First-principles data

1. Co4Fe7Si5 (space group Amm2): r2SCAN volume of the conventional unit cell 340.5 Å³, number of atoms in the cell 32
2. RbSmGaH7 (space group P21/c): r2SCAN volume of the conventional unit cell (Z = 8) 1121 Å³